SCAN run on Fe5Ge (P-3m1) finished: net magnetic moment = 12.73 μB per formula unit
HSEsol run on C15 Rh2Lu (Fd-3m) finished: total spin moment = 0.00 μB/formula unit
BEEF-vdW run on Rh3Co2Ru3 (Pmm2) (remark: another spin order may be lower) finished: total spin moment = 3.48 μB/formula unit
PBEsol run on MgCu2-type Fe2Zr finished: total spin moment per formula unit = 2.91 μB
r²SCAN run on HgSbO3 (P-1) finished: net magnetic moment = 0.00 μB per formula unit
r²SCAN+rVV10 run on YCe3Rb4Se8 (R-3m) finished: total spin moment per formula unit = 1.00 μB
r²SCAN+rVV10 run on HfBa4As4 (P-43n) finished: net magnetisation per formula unit = 0.00 Bohr magnetons
r²SCAN run on Pb3Sb4O13 (R3m) finished: total magnetic moment = 0.00 μB/formula unit
r²SCAN run on Ta3B2 (Cmmm) finished: magnetic moment per formula unit = 0.00 μB
r²SCANh run on BaCuO2 (P42/mmc) finished: total magnetic moment per formula unit = 0.00 μB
r²SCAN run on Fe5CoPt4 (Pmmm) finished: net magnetic moment = 19.11 μB per formula unit
r²SCAN+rVV10 run on Mg2Pb5Te2I10 (P-3m1) finished: net moment = 0.00 μB/formula unit